Simulation summary

| Crystal | Space group | Functional | Calculated band gap [eV] |
|---|---|---|---|
| RuBiO<sub>4</sub> | C2/c, monoclinic | hybrid DFT (HSE06) | 1.20 |
| Au<sub>3</sub>Cu<sub>4</sub>CoRu | Imm2, orthorhombic | hybrid DFT (HSE06) | 0.00 |